Simulation summary

crystal & symmetry & case & method & result \\
\hline
monoclinic Sr6SeS5 & #12 & Fe-for-Sr substitution (Fe(Sr)), Wyckoff 8j, (x, y, z) = (0.25, 0.33, 0.75), defect E_f minimized over growth conditions & r²SCAN+rVV10 with HSE06 band edges & defect formation enthalpy with the Fermi energy at midgap 1.47 eV \\
LaPt2Zn3 & C2/m & - & DFT-r2SCAN & imaginary part of the dielectric constant due to interband transitions at 3 eV 11; imaginary part of the dielectric constant due to interband transitions at 5 eV 6.5 \\
tetragonal TiLi2F6 & #136 & - & DFT-r2SCAN & ρ 3.08 g/cm3; decomposition energy ΔEd (compound minus competing phases) -52 meV/atom; crystal binding energy relative to isolated atoms 4.96 eV per atom \\
monoclinic ZrTe3 & #11 & Hf-for-Zr substitution (Hf(Zr)), substituted fraction x = 1/8 & r²SCAN+D3(BJ) & a-axis lattice constant 5.899 angstrom; lattice constant b 3.918 angstrom; c-axis length 10.21 angstrom; average nearest-neighbor distance at the 8-coordinate dopant site 2.995 angstrom; volumetric strain based on volume per atom -0.161 % \\
monoclinic VCa5O6 & #12 & - & r²SCAN+U and HSE06 & low-frequency dielectric constant 12.5 \\
hexagonal Zn (0001) on a tetragonal AlInAs2 (100) [zincblende (110)] substrate & - & - & r²SCAN+rVV10 & smallest cross-interface atomic separation 2.50 angstrom; interface dipole (ID) -0.300 eV \\
orthorhombic GaLi3SiO5 & #33 & - & DFT-HSE06 & ion-clamped dielectric constant 2.69; optical refractive index 1.64; double refraction 0.027; below-gap reflectance 0.059; electronic polarisability 8.72 Å³ per formula unit \\
orthorhombic Al4IrNiSc2 & #38 & - & DFT-r2SCAN & bare intraband plasma frequency ħω_p 3.97 eV; smallest principal Drude plasma energy ħω_p 3.20 eV; lowest-energy plasmon 16.73 eV; −ε′/ε″ (633 nm) 0.09; αs (opaque sample) 43 %; visible light transmittance of a 10 nm film 27 % \\
cubic Sn4CuS8 & #216 & - & DFT-r2SCAN & modulus of rigidity (G) 26.6 GPa; modulus of elasticity 69.1 GPa; Poisson ratio 0.30; ρ 4.56 g/cm3; inverse volume compressibility 57.9 GPa; universal anisotropy 1.1 \\
La4Rh3Bi8 & P-4m2 & - & r²SCAN+rVV10 & average volume per atom 28.2 Å^3/atom \\
tetragonal La3PN5 & #140 & - & DFT-r2SCAN & E_form -1.39 eV per atom \\
MgAl2Si6O16 & P1 & - & DFT-r2SCAN & r2SCAN gap without SOC 5.46 eV \\